formula; space group; theory; result
C3N6Y2; R-3c; HSE06; "unit cell volume (hexagonal axes, 66 atoms) 1070 Å³; volume per atom 16.21 Å³"
rock-salt CTi; -; PBE; unit cell volume (Z = 4) 81.42 Å³